DFT (r2SCAN) predicts that Ti8Mo2Ir in C2/m has a Ti 3d projected DOS at the Fermi level (states/eV per Ti atom) of 1.00, a Mo 4d projected DOS at the Fermi level (states/eV per Mo atom) of 0.54 and an Ir 5d projected DOS at the Fermi level (states/eV per Ir atom) of 0.14.
DFT (r2SCAN) gives Zr6RuCu5 in Cmmm a Zr 4d projected DOS at the Fermi level (states/eV per Zr atom) of 1.23, a Ru 4d projected DOS at the Fermi level (states/eV per Ru atom) of 0.24 and a Cu 3d projected DOS at the Fermi level (states/eV per Cu atom) of 0.20.